DFT results

With r²SCAN, we obtain for Pd2Pt4Au (space group C2/m) a ρλ along the worst axis of 10.4 ×10⁻¹⁶ Ω m².
With r²SCAN, we obtain for BaPdZn6 (space group P4/mmm) a ρλ along the worst axis of 22.0 ×10⁻¹⁶ Ω m².
Calculations on Al2Pt2Y (space group P4/nmm, tetragonal) with r²SCAN yield a ρλ along the worst axis of 34.4 ×10⁻¹⁶ Ω m².
With r²SCAN, we obtain for AlGa2Y6 (space group P-62m, hexagonal) a ρλ along the worst axis of 53.8 ×10⁻¹⁶ Ω m² and a spin polarisation of the current of 41 %.
Calculations on CrMoSi4 (space group C2/m, monoclinic) with r²SCAN yield a ρλ along the worst axis of 83.4 ×10⁻¹⁶ Ω m².
With r²SCAN, we obtain for Ga3RhHf2 (space group Cm, monoclinic) a ρλ along the worst axis of 23.5 ×10⁻¹⁶ Ω m².
With r²SCAN, we obtain for SnIn3Ag (space group Fmmm, orthorhombic) a ρλ along the worst axis of 18.6 ×10⁻¹⁶ Ω m².
With r²SCAN, we obtain for MnMo4SiB2 (space group I4/mcm, tetragonal) a ρλ along the worst axis of 20.0 ×10⁻¹⁶ Ω m².
Calculations on V2Mo2C3 (space group C2/m) with r²SCAN yield a ρλ along the worst axis of 16.3 ×10⁻¹⁶ Ω m².
Calculations on Ga4PtIr (space group I41/amd, tetragonal) with r²SCAN yield a ρλ along the worst axis of 11.4 ×10⁻¹⁶ Ω m².
With r²SCAN, we obtain for Zn3Zr4Y2N3 (space group C2/c, monoclinic) a ρλ along the worst axis of 69.4 ×10⁻¹⁶ Ω m².
With r²SCAN, we obtain for AgGdGe (space group P-62m, hexagonal) a ρλ along the worst axis of 314 ×10⁻¹⁶ Ω m².
With r²SCAN, we obtain for CuPd9Co2 (space group P4/mmm, tetragonal) a ρλ along the worst axis of 11.0 ×10⁻¹⁶ Ω m² and a spin polarisation of the current of 30 %.
With r²SCAN, we obtain for SnRh3Ba2 (space group R-3m, rhombohedral) a ρλ along the worst axis of 20.4 ×10⁻¹⁶ Ω m².
Calculations on Mg2AuGe (space group P4/mmm) with r²SCAN yield a ρλ along the worst axis of 10.3 ×10⁻¹⁶ Ω m².
With r²SCAN, we obtain for La5Pb3C (space group P63/mcm) a ρλ along the worst axis of 93.6 ×10⁻¹⁶ Ω m² and a spin polarisation of the current of -42 %.
With r²SCAN, we obtain for GaNi8Sb2 (space group C2/m, monoclinic) a ρλ along the worst axis of 13.5 ×10⁻¹⁶ Ω m².
With r²SCAN, we obtain for SnZr2N (space group R-3m, rhombohedral) a ρλ along the worst axis of 18.8 ×10⁻¹⁶ Ω m².
With r²SCAN, we obtain for Mg6Y2La (space group P6/mmm, hexagonal) a ρλ along the worst axis of 23.5 ×10⁻¹⁶ Ω m².
Calculations on Rh2CaGe (space group P63/mmc, hexagonal) with r²SCAN yield a ρλ along the worst axis of 31.8 ×10⁻¹⁶ Ω m².
Calculations on PdBa4SI2 (space group P2/m, monoclinic) with r2SCAN+rVV10 yield a ρλ along the worst axis of 128 ×10⁻¹⁶ Ω m² and a spin polarisation of the current of 36 %.
With r²SCAN, we obtain for Co12La2As7 (space group P-6, hexagonal) a ρλ along the worst axis of 67.3 ×10⁻¹⁶ Ω m² and a spin polarisation of the current of 65 %.
Calculations on Sc3Zn9Al2 (space group Immm) with r²SCAN yield a ρλ along the worst axis of 20.1 ×10⁻¹⁶ Ω m².
With r²SCAN, we obtain for Sr2Pt3GaGe4 (space group P-4m2) a ρλ along the worst axis of 30.4 ×10⁻¹⁶ Ω m².
Calculations on Am2O2Br (space group C2/m) with r²SCAN yield a ρλ along the worst axis of 681 ×10⁻¹⁶ Ω m² and a spin polarisation of the current of 100 %.
With r²SCAN, we obtain for Sc6MgRh5 (space group Immm) a ρλ along the worst axis of 19.6 ×10⁻¹⁶ Ω m².
With r²SCAN, we obtain for BaRh2Al9 (space group P6/mmm) a ρλ along the worst axis of 45.0 ×10⁻¹⁶ Ω m².
Calculations on AgGa (space group Pnma) with r²SCAN yield a ρλ along the worst axis of 23.8 ×10⁻¹⁶ Ω m².
With r²SCAN, we obtain for Pd2AuBi2 (space group Immm) a ρλ along the worst axis of 21.2 ×10⁻¹⁶ Ω m².
With r²SCAN, we obtain for RhNiScSi3 (space group I4/mmm, tetragonal) a ρλ along the worst axis of 29.3 ×10⁻¹⁶ Ω m².
Calculations on IrRh3Ni (space group P-1, triclinic) with r²SCAN yield a ρλ along the worst axis of 7.40 ×10⁻¹⁶ Ω m² and a spin polarisation of the current of -39 %.
Calculations on Ta5Nb4Pd2 (space group C2/m) with r²SCAN yield a ρλ along the worst axis of 17.8 ×10⁻¹⁶ Ω m².